Simulation summary

According to r²SCAN, AgIn with 2 of 10 Ag atoms replaced by Zn and 2 of 10 In atoms by Bi (remark: it fails the test of stability) has a relative volume of formation of -3.52 %, a formation enthalpy of 0.0432 eV/atom and an energy above competing phases of 0.087 eV/atom.

At the r²SCAN level, solid CuAl shows a relative volume of formation of 0.0821 %, a formation enthalpy of -46.0 kJ/mol and an energy above competing phases of -6.4 kJ/mol.

According to r²SCAN, Bi-alloyed AgIn₂ (Bi site fraction 8/16 on the In sublattice) (remark: it fails the test of stability) has a relative volume of formation of -7.53 %, a formation enthalpy of 0.0516 eV/atom and an energy above competing phases of 0.089 eV/atom.

At the r²SCAN level, Au₈Al₃ with 13 of 32 Au atoms replaced by Pt and 1 of 12 Al atoms by Ga (remark: it fails the test of stability) shows a relative volume of formation of -1.81 %, a formation enthalpy of -0.474 eV/atom and an energy above competing phases of 0.12 eV/atom.

According to r²SCAN, Zn-alloyed Au₈Al₃ (Zn site fraction 10/32 on the Au sublattice) (remark: it fails the test of stability) has a relative volume of formation of 2.72 %, a formation enthalpy of -0.2611 eV/atom and an energy above competing phases of 0.0599 eV/atom.

At the r²SCAN level, Cu₆Sn₅ with 4 of 12 Cu atoms replaced by Au and 5 of 10 Sn atoms by Zn shows a relative volume of formation of 1.57 %, a formation enthalpy of -0.0745 eV/atom and an energy above competing phases of 0.051 eV/atom.

According to r²SCAN, Pd3Ga7 has a relative volume of formation of -5.59 %, a formation enthalpy of -406 kJ/mol, an energy above competing phases of -22 kJ/mol, a modulus of elasticity in tension of 137 GPa, a B_0 of 109 GPa and a modulus of elasticity in shear of 53 GPa.

According to r²SCAN, NiIn with 2 of 12 Ni atoms replaced by Pd and 2 of 12 In atoms by Pb has a relative volume of formation of -7.07 %, a formation enthalpy of -0.2269 eV/atom and an energy above competing phases of 0.0198 eV/atom.

According to r²SCAN, Fe-alloyed AuSn₄ (Fe site fraction 2/4 on the Au sublattice) has a relative volume of formation of -3.10 %, a formation enthalpy of -0.000667 eV/atom and an energy above competing phases of 0.051 eV/atom.

At the r²SCAN level, Al-alloyed CuSn (Al site fraction 1/10 on the Sn sublattice) shows a relative volume of formation of -3.87 %, a formation enthalpy of -0.0467 eV/atom and an energy above competing phases of 0.031 eV/atom.

At the r²SCAN level, solid AuSn shows a relative volume of formation of 2.07 %, a formation enthalpy of -37.20 kJ/mol, an energy above competing phases of -12.40 kJ/mol, a modulus of elasticity in tension of 65.200 GPa, a B_0 of 85.2 GPa and a modulus of elasticity in shear of 23.8 GPa.

According to r²SCAN, AuSn₂ with 2 of 8 Au atoms replaced by Pt and 3 of 16 Sn atoms by Bi has a relative volume of formation of -0.05 %, a formation enthalpy of -0.2154 eV/atom and an energy above competing phases of 0.0277 eV/atom.

According to r²SCAN, Ni-alloyed Cu₇In₃ (Ni site fraction 6/28 on the Cu sublattice) has a relative volume of formation of -10.25 %, a formation enthalpy of -0.0628 eV/atom and an energy above competing phases of 0.0303 eV/atom.

According to r²SCAN, solid AuPb₂ has a relative volume of formation of -1.48 %, a formation enthalpy of -23.61 kJ/mol and an energy above competing phases of -5.4 kJ/mol.

At the r²SCAN level, solid PtIn shows a relative volume of formation of -9.27 %, a formation enthalpy of -110.2 kJ/mol, an energy above competing phases of 4.0 kJ/mol, a modulus of elasticity in tension of 132 GPa, a B_0 of 146 GPa and a modulus of elasticity in shear of 49 GPa.

According to r²SCAN, solid Ag₅Zn₈ has a relative volume of formation of -0.83 %, a formation enthalpy of -44.6 kJ/mol and an energy above competing phases of -14.7 kJ/mol.

At the r²SCAN level, Cu5Sn4 shows a relative volume of formation of -6.04 %, a formation enthalpy of -25.38 kJ/mol and an energy above competing phases of 14.4 kJ/mol.

At the r²SCAN level, Fe-alloyed AuSn (Fe site fraction 1/10 on the Au sublattice) shows a relative volume of formation of 1.35 %, a formation enthalpy of -0.154 eV/atom and an energy above competing phases of 0.026 eV/atom.

At the r²SCAN level, Pb-alloyed Pd₃Sn (Pb site fraction 2/5 on the Sn sublattice) shows a relative volume of formation of -11.3 %, a formation enthalpy of -0.455 eV/atom and an energy above competing phases of 0.00089 eV/atom.

According to r²SCAN, solid NiAl has a relative volume of formation of -11.20 %, a formation enthalpy of -130.54 kJ/mol, an energy above competing phases of -11.00 kJ/mol, a modulus of elasticity in tension of 219.400 GPa, a B_0 of 176.8 GPa and a modulus of elasticity in shear of 84.8 GPa.

At the r²SCAN level, Pb-alloyed CuSn (Pb site fraction 5/10 on the Sn sublattice) (remark: it fails the test of stability) shows a relative volume of formation of -3.62 %, a formation enthalpy of 0.0503 eV/atom and an energy above competing phases of 0.077 eV/atom.

At the r²SCAN level, Ag9In4 with Au on 7 of 36 Ag sites and Pb on 3 of 16 In sites (remark: it fails the test of stability) shows a relative volume of formation of -5.08 %, a formation enthalpy of -0.0690 eV/atom and an energy above competing phases of 0.051 eV/atom.

According to r²SCAN, CuGa₂ with 1 of 7 Cu atoms replaced by Ni and 5 of 14 Ga atoms by Al has a relative volume of formation of -4.70 %, a formation enthalpy of -0.142 eV/atom and an energy above competing phases of 0.041 eV/atom.

At the r²SCAN level, Cu-alloyed NiIn (Cu site fraction 6/12 on the Ni sublattice) shows a relative volume of formation of -5.51 %, a formation enthalpy of -0.160 eV/atom and an energy above competing phases of -0.0060 eV/atom.

According to r²SCAN, PtAl₂ with 1 of 7 Pt atoms replaced by Cu and 6 of 14 Al atoms by In has a relative volume of formation of 2.79 %, a formation enthalpy of -0.7001 eV/atom and an energy above competing phases of 0.0489 eV/atom.

According to r²SCAN, Cu-alloyed Pd₂Al (Cu site fraction 2/16 on the Pd sublattice) has a relative volume of formation of -5.67 %, a formation enthalpy of -0.7799 eV/atom and an energy above competing phases of 0.0042 eV/atom.

At the r²SCAN level, Cu3Sn with Fe on 9 of 30 Cu sites and Al on 2 of 10 Sn sites shows a relative volume of formation of -8.43 %, a formation enthalpy of 0.00115 eV/atom and an energy above competing phases of 0.062 eV/atom.

According to r²SCAN, Zn-alloyed Pt₃In₂ (Zn site fraction 2/8 on the In sublattice) has a relative volume of formation of -1.16 %, a formation enthalpy of -0.533 eV/atom and an energy above competing phases of 0.040 eV/atom.

At the r²SCAN level, Au-alloyed Cu₆Sn₅ (Au site fraction 3/12 on the Cu sublattice) shows a relative volume of formation of -4.08 %, a formation enthalpy of -0.0730 eV/atom and an energy above competing phases of 0.016 eV/atom.

According to r²SCAN, Au₅Sn with 4 of 20 Au atoms replaced by Zn and 1 of 4 Sn atoms by Al (remark: it fails the test of stability) has a relative volume of formation of 0.04 %, a formation enthalpy of -0.1301 eV/atom and an energy above competing phases of 0.0549 eV/atom.

At the r²SCAN level, solid PdBi₂ shows a relative volume of formation of -13.1 %, a formation enthalpy of -57.9 kJ/mol, an energy above competing phases of 0.99 kJ/mol, a modulus of elasticity in tension of 53.4 GPa, a B_0 of 57 GPa and a modulus of elasticity in shear of 20 GPa.

According to r²SCAN, Co-alloyed PdSn₄ (Co site fraction 1/4 on the Pd sublattice) has a relative volume of formation of -4.81 %, a formation enthalpy of -0.190 eV/atom and an energy above competing phases of 0.00055 eV/atom.